Simulation summary

[r2SCAN meta-GGA] Ti2CN (C2/m), +1.5% uniaxial strain along [100]: longest distance from C to its first shell of neighbours = 2.159 Å, mean transverse strain = -0.294 %